First-principles data

Hf2SeS3 (P-3m1), at 300 K by r²SCAN+rVV10 => 50% thermal conductivity accumulation frequency 33 1/cm, 90% thermal conductivity accumulation frequency 102 1/cm